According to r2SCAN, SrLaRh₂O₆ [#44] has an orbital-resolved DOS at E_F for Sr 4d (eV⁻¹ per Sr atom) of 0.039, an orbital-resolved DOS at E_F for La 5d (eV⁻¹ per La atom) of 0.066, an orbital-resolved DOS at E_F for La 4f (eV⁻¹ per La atom) of 0.019, an orbital-resolved DOS at E_F for Rh 4d (eV⁻¹ per Rh atom) of 1.13 and an orbital-resolved DOS at E_F for O 2p (eV⁻¹ per O atom) of 0.25.
At the r²SCAN+U level, Sr₇CaMn₂Fe₆O₂₄ [#38] shows an orbital-resolved DOS at E_F for Sr 4d (eV⁻¹ per Sr atom) of 0.004, an orbital-resolved DOS at E_F for Ca 3d (eV⁻¹ per Ca atom) of 0.004, an orbital-resolved DOS at E_F for Mn 3d (eV⁻¹ per Mn atom) of 0.072, an orbital-resolved DOS at E_F for Fe 3d (eV⁻¹ per Fe atom) of 0.10 and an orbital-resolved DOS at E_F for O 2p (eV⁻¹ per O atom) of 0.16.
At the r2SCAN level, NaPd₅As₂ [#71] shows an orbital-resolved DOS at E_F for Pd 4d (eV⁻¹ per Pd atom) of 0.36, an orbital-resolved DOS at E_F for As 4s (eV⁻¹ per As atom) of 0.032 and an orbital-resolved DOS at E_F for As 4p (eV⁻¹ per As atom) of 0.57.
According to r2SCAN, Mg₅Zr [#2] has an orbital-resolved DOS at E_F for Zr 4d (eV⁻¹ per Zr atom) of 1.75.
At the r2SCAN level, La₄Ga₂O [#139] shows an orbital-resolved DOS at E_F for La 5d (eV⁻¹ per La atom) of 0.66, an orbital-resolved DOS at E_F for La 4f (eV⁻¹ per La atom) of 0.10, an orbital-resolved DOS at E_F for Ga 4s (eV⁻¹ per Ga atom) of 0.020, an orbital-resolved DOS at E_F for Ga 4p (eV⁻¹ per Ga atom) of 0.40 and an orbital-resolved DOS at E_F for O 2p (eV⁻¹ per O atom) of 0.015.
At the r2SCAN level, Fe₃RhPd₂ [#65] shows an orbital-resolved DOS at E_F for Fe 3d (eV⁻¹ per Fe atom) of 1.05, an orbital-resolved DOS at E_F for Rh 4d (eV⁻¹ per Rh atom) of 0.34 and an orbital-resolved DOS at E_F for Pd 4d (eV⁻¹ per Pd atom) of 0.21.
According to r2SCAN, CaLa₆Mg₅ [#65] has an orbital-resolved DOS at E_F for Ca 3d (eV⁻¹ per Ca atom) of 0.48, an orbital-resolved DOS at E_F for La 5d (eV⁻¹ per La atom) of 1.50 and an orbital-resolved DOS at E_F for La 4f (eV⁻¹ per La atom) of 0.12.
At the r2SCAN level, Ti₃Bi [#63] shows an orbital-resolved DOS at E_F for Ti 3d (eV⁻¹ per Ti atom) of 1.06, an orbital-resolved DOS at E_F for Bi 6s (eV⁻¹ per Bi atom) of 0.009 and an orbital-resolved DOS at E_F for Bi 6p (eV⁻¹ per Bi atom) of 0.11.
According to r²SCAN+U, Ba₄PuNb₃O₁₂ [#229] has an orbital-resolved DOS at E_F for Ba 5d (eV⁻¹ per Ba atom) of 0.029, an orbital-resolved DOS at E_F for Pu 6d (eV⁻¹ per Pu atom) of 0.17, an orbital-resolved DOS at E_F for Pu 5f (eV⁻¹ per Pu atom) of 0.11, an orbital-resolved DOS at E_F for Nb 4d (eV⁻¹ per Nb atom) of 0.69 and an orbital-resolved DOS at E_F for O 2p (eV⁻¹ per O atom) of 0.028.
At the r2SCAN level, Ca₅Sn₂ [#72] shows an orbital-resolved DOS at E_F for Ca 3d (eV⁻¹ per Ca atom) of 0.049, an orbital-resolved DOS at E_F for Sn 5s (eV⁻¹ per Sn atom) of 0.001 and an orbital-resolved DOS at E_F for Sn 5p (eV⁻¹ per Sn atom) of 0.023.
According to r2SCAN, Ca₂MgPd₄As₃ [#115] has an orbital-resolved DOS at E_F for Ca 3d (eV⁻¹ per Ca atom) of 0.31, an orbital-resolved DOS at E_F for Pd 4d (eV⁻¹ per Pd atom) of 0.40, an orbital-resolved DOS at E_F for As 4s (eV⁻¹ per As atom) of 0.038 and an orbital-resolved DOS at E_F for As 4p (eV⁻¹ per As atom) of 0.55.
At the r2SCAN level, NiCuGa4 [I4/mcm] shows an orbital-resolved DOS at E_F for Ni 3d (eV⁻¹ per Ni atom) of 0.45, an orbital-resolved DOS at E_F for Cu 3d (eV⁻¹ per Cu atom) of 0.14, an orbital-resolved DOS at E_F for Ga 4s (eV⁻¹ per Ga atom) of 0.090 and an orbital-resolved DOS at E_F for Ga 4p (eV⁻¹ per Ga atom) of 0.37.
According to r2SCAN, Ta₂Nb₅Ir [#139] has an orbital-resolved DOS at E_F for Ta 5d (eV⁻¹ per Ta atom) of 0.56, an orbital-resolved DOS at E_F for Nb 4d (eV⁻¹ per Nb atom) of 0.57 and an orbital-resolved DOS at E_F for Ir 5d (eV⁻¹ per Ir atom) of 0.22.
At the r²SCAN+rVV10 level, Sr2LaYS4 [P2/m] shows an orbital-resolved DOS at E_F for Sr 4d (eV⁻¹ per Sr atom) of 0.34, an orbital-resolved DOS at E_F for La 5d (eV⁻¹ per La atom) of 0.93, an orbital-resolved DOS at E_F for La 4f (eV⁻¹ per La atom) of 0.15, an orbital-resolved DOS at E_F for Y 4d (eV⁻¹ per Y atom) of 0.90 and an orbital-resolved DOS at E_F for S 3p (eV⁻¹ per S atom) of 0.060.
At the r2SCAN level, BaPt₄In [#216] shows an orbital-resolved DOS at E_F for Ba 5d (eV⁻¹ per Ba atom) of 0.087, an orbital-resolved DOS at E_F for Pt 5d (eV⁻¹ per Pt atom) of 0.33, an orbital-resolved DOS at E_F for In 5s (eV⁻¹ per In atom) of 0.031 and an orbital-resolved DOS at E_F for In 5p (eV⁻¹ per In atom) of 0.10.
According to r2SCAN, LaMg4Ag2 [Cmmm] has an orbital-resolved DOS at E_F for La 5d (eV⁻¹ per La atom) of 1.40, an orbital-resolved DOS at E_F for La 4f (eV⁻¹ per La atom) of 0.13 and an orbital-resolved DOS at E_F for Ag 4d (eV⁻¹ per Ag atom) of 0.044.